Calculated properties

Calculations on half-Heusler ZrPtGe (constrained to the TiPtGe lattice) with DFT-HSE06 yield a calculated lowest direct band-gap energy E_dir of 2.671 eV.
Calculations on O3-NaScO2 with WC yield a calculated lowest direct band-gap energy E_dir of 4.719 eV.
With GW (G0W0@PBE), we obtain for Ba2ZrTiO6 (Fm-3m, no. 225) (-1.5% strain applied along the [111] axis) a calculated lowest direct band-gap energy E_dir of 3.677 eV.
With PBE0@PBE, we obtain for SnHfO4 (Cmmm, no. 65) (constrained to the SnGeO4 lattice) a calculated lowest direct band-gap energy E_dir of 5.930 eV.